Formula  Symmetry  Theory  Result
Sr3As2  P-3m1  r²SCAN+rVV10  average phonon frequency of the Sr atoms 105 cm⁻¹; average phonon frequency of the As atoms 125 cm⁻¹
YP3O9  Cc  r²SCAN  average phonon frequency of the Y atoms 188 cm⁻¹; average phonon frequency of the P atoms 647 cm⁻¹; average phonon frequency of the O atoms 520 cm⁻¹
zircon-type HfSiO4  -  r²SCAN  average phonon frequency of the Hf atoms 169 cm⁻¹; average phonon frequency of the Si atoms 605 cm⁻¹; average phonon frequency of the O atoms 517 cm⁻¹
Sc4TiN5  I4/mmm  r²SCAN  average phonon frequency of the Sc atoms 296 cm⁻¹; average phonon frequency of the Ti atoms 228 cm⁻¹; average phonon frequency of the N atoms 491 cm⁻¹
Ba2Ni7F18  P-1  r²SCAN+U  average phonon frequency of the Ba atoms 94 cm⁻¹; average phonon frequency of the Ni atoms 238 cm⁻¹; average phonon frequency of the F atoms 301 cm⁻¹
La2InSbO7  Imma  r²SCAN  average phonon frequency of the La atoms 135 cm⁻¹; average phonon frequency of the In atoms 172 cm⁻¹; average phonon frequency of the Sb atoms 238 cm⁻¹; average phonon frequency of the O atoms 407 cm⁻¹
Zr2NiAs2  P63/mmc  r²SCAN  average phonon frequency of the Zr atoms 151 cm⁻¹; average phonon frequency of the Ni atoms 197 cm⁻¹; average phonon frequency of the As atoms 202 cm⁻¹
CuCoFeF6  P42nm  r²SCAN+U  average phonon frequency of the Cu atoms 194 cm⁻¹; average phonon frequency of the Co atoms 218 cm⁻¹; average phonon frequency of the Fe atoms 223 cm⁻¹; average phonon frequency of the F atoms 277 cm⁻¹
Zn2SiF8  C2/m  r²SCAN  average phonon frequency of the Zn atoms 178 cm⁻¹; average phonon frequency of the Si atoms 561 cm⁻¹; average phonon frequency of the F atoms 349 cm⁻¹
Ba2ZnS3  Pnma  r²SCAN+rVV10  average phonon frequency of the Ba atoms 91 cm⁻¹; average phonon frequency of the Zn atoms 144 cm⁻¹; average phonon frequency of the S atoms 211 cm⁻¹
LiBaAgGeS4  I-4  r²SCAN  average phonon frequency of the Li atoms 289 cm⁻¹; average phonon frequency of the Ag atoms 64 cm⁻¹; average phonon frequency of the Ba atoms 84 cm⁻¹; average phonon frequency of the Ge atoms 213 cm⁻¹; average phonon frequency of the S atoms 229 cm⁻¹
Cu(O2)F  C2221  r²SCAN+rVV10  average phonon frequency of the Cu atoms 223 cm⁻¹; average phonon frequency of the O atoms 491 cm⁻¹; average phonon frequency of the F atoms 315 cm⁻¹
Y2V2O7  P-1  r²SCAN+U  average phonon frequency of the Y atoms 185 cm⁻¹; average phonon frequency of the V atoms 365 cm⁻¹; average phonon frequency of the O atoms 412 cm⁻¹
MnGa2TeSe3  P1  r²SCAN+rVV10  average phonon frequency of the Mn atoms 161 cm⁻¹; average phonon frequency of the Ga atoms 172 cm⁻¹; average phonon frequency of the Te atoms 111 cm⁻¹; average phonon frequency of the Se atoms 147 cm⁻¹
Zr2CN  P4/mmm  r²SCAN  average phonon frequency of the Zr atoms 204 cm⁻¹; average phonon frequency of the C atoms 542 cm⁻¹; average phonon frequency of the N atoms 464 cm⁻¹
HfP2S6  Fdd2  r²SCAN+rVV10  average phonon frequency of the Hf atoms 111 cm⁻¹; average phonon frequency of the P atoms 412 cm⁻¹; average phonon frequency of the S atoms 250 cm⁻¹